* AuIrI4 (C2/c, monoclinic): r²SCAN+rVV10 cell volume (Z = 4) 901.0 Å³, volume per atom 37.54 Å³
* Si (P2_1/m, monoclinic): DFT (PBEsol) volume of the conventional unit cell (10 atoms) 206.1 Å³
* La4IrIn (F-43m, cubic): DFT (r2SCAN) cell volume (Z = 16) 2944 Å³, volume per atom 30.67 Å³
* RuPo2 (F-43m, cubic): r²SCAN+rVV10 unit cell volume (48 atoms) 1296 Å³
* Cs2AuP (Cmcm): DFT (PBEsol) cell volume 529.6 Å³, number of atoms in the cell 16
* Mn5Co (P4/mmm): DFT (r2SCAN) unit cell volume 82.02 Å³, number of atoms in the cell 6
* CrPdAs (Pnma): DFT (PBEsol) unit cell volume 177.7 Å³, number of atoms in the cell 12, volume per atom 14.81 Å³
* Ni7Ge (Fm-3m, cubic): DFT (r2SCAN) unit cell volume 345.9 Å³, number of formula units Z 4, volume per atom 10.81 Å³
* HfSiO4 (F-43m, cubic): CHGNet 0.3.0 (machine-learned potential) unit cell volume (Z = 4) 559.2 Å³
* La3Si (Pnma, orthorhombic): DFT (PBEsol) unit cell volume (16 atoms) 473.8 Å³, volume per atom 29.61 Å³
* LaZnSi (I4_1md, tetragonal): DFT (r2SCAN) volume of the conventional unit cell (Z = 4) 269.6 Å³, volume per atom 22.47 Å³
* HfPd2Zn (P63/mmc): GAM cell volume V 140.7 Å³, number of atoms in the cell 8
* Sr2Y5As5 (R-3m, rhombohedral): r²SCAN+rVV10 conventional cell volume (hexagonal axes) 1037 Å³, number of atoms in the cell 36
* Ca3Zn8Al3 (Immm): DFT (r2SCAN) unit cell volume 518.0 Å³, number of atoms in the cell 28
* SnGeSi6 (P-42m): DFT (PBEsol) volume of the conventional unit cell 178.3 Å³, number of atoms in the cell 8
* chalcopyrite AgGaS2: DFT (PBEsol) volume of the conventional unit cell 339.6 Å³, number of formula units Z 4, volume per atom 21.23 Å³